Computed values

Crystal  Symmetry  Theory  Result
Al4As3P  P-43m  GW (G0W0 from PBE)  calculated band gap 1.89 eV
HfPdPb  F-43m  DFT-r2SCAN  cell volume per atom 21.9 Å3/atom